Computed values

LaAuIn [P-62m]; r2SCAN+SOC; volume of the conventional unit cell (Z = 3): 227.4 Å³
SrMg2Cu [R3m]; SevenNet-l3i5 (machine-learned potential); volume of the conventional unit cell (hexagonal axes, 12 atoms): 327.0 Å³
MnFe2CoNi12 [R-3m]; DFT-r2SCAN; volume of the conventional unit cell (hexagonal axes): 522.4 Å³; number of formula units Z: 3; volume per atom: 10.88 Å³
clathrate-I Sr4Si23; DFT-r2SCAN; volume of the conventional unit cell (54 atoms): 1079 Å³
Cs2VF2I4 [I4/mmm]; BEEF-vdW; volume of the conventional unit cell: 773.0 Å³; number of formula units Z: 2; volume per atom: 42.95 Å³
B2 RuGa [Pm-3m]; DFT-PBEsol; volume of the conventional unit cell (2 atoms): 26.70 Å³
ordered YTa0.5Nb1.5Ge2 [C222]; DFT-PBEsol (remark: doubtful: it relaxed to a cell whose proportions differ from the given one's by over 8%); volume of the conventional unit cell: 380.0 Å³; number of atoms in the cell: 20
In5BAs4Sb2 [P3m1]; SG4; volume of the conventional unit cell: 332.9 Å³; number of atoms in the cell: 12; volume per atom: 27.74 Å³
Mg24Al5 [I-43m]; DFT-PBEsol; volume of the conventional unit cell (58 atoms): 1272 Å³
YCrFe11 [Imm2]; DFT-r2SCAN; volume of the conventional unit cell (26 atoms): 346.6 Å³; volume per atom: 13.33 Å³
CaMnCl4 [Fdd2]; r2SCAN+U; volume of the conventional unit cell (48 atoms): 1213 Å³
NaLiMg2F6 [Amm2]; PBEsol+D3; volume of the conventional unit cell: 208.3 Å³; number of formula units Z: 2; volume per atom: 10.41 Å³